r²SCAN run on Sc4C3 in I-43d, (110) slab, a half-occupied layer of C termination above C and Sc finished: surface energy = 2.16 J/m²
r²SCAN run on Sr4Nb25O40 in P2/m, (100) slab finished: surface energy = 1.01 J/m²
r²SCAN run on KTaSb2O6 in Pmm2, (100) slab finished: surface energy = 0.59 J/m²
r²SCAN run on PrGeSi in Imma, (112) surface finished: surface energy = 0.70 J/m²
r2SCAN+U run on CuNbO3 in C2/m, (201) slab finished: surface energy = 0.71 J/m²
r²SCAN run on RbAuO in I4/mmm, (001) surface, ending in RbAuO over RbAuO finished: surface energy = 0.28 J/m²
r²SCAN run on NH4BePO4 in Pna2_1, (010) slab, H termination above O, H and N finished: surface energy = 0.51 J/m²
r²SCAN run on NdZnAsO in P4/nmm, (102) slab, ZnO termination above As finished: surface energy = 0.73 J/m²
r2SCAN+rVV10 run on Cs2SnBr2F2 in Pnma, (201) slab finished: surface energy = 0.18 J/m²
PBEsol run on ScCuSe2 in C2/m, (110) slab, 11.1 Å thick film finished: surface energy = 0.66 J/m²
r²SCAN run on CdZn3O4 in P2_1, (101) slab finished: surface energy = 1.08 J/m²
r²SCAN run on Cu6TaNbS8 in P-4m2, (001) slab finished: surface energy = 0.50 J/m²
r²SCAN run on AuCrS2 in R-3m, (10-11) slab, a half-occupied layer of Cr termination above S finished: surface energy = 1.02 J/m²
PET-MAD-S 1.6 (machine-learned potential) run on LaCN2F in Cmcm, (100) surface, 3.8 Å film finished: surface energy = 0.42 J/m²
r²SCAN run on RuCo2Ni in R3m, (11-20) slab, 7.6 Å thick film (remark: doubtful) finished: surface energy = 2.40 J/m²
LDA run on Zr3RuZn2 in P-3m1, (10-10) slab, 15.9 Å thick film (remark: doubtful: it includes the strain energy of another functional's geometry) finished: surface energy = 1.95 J/m²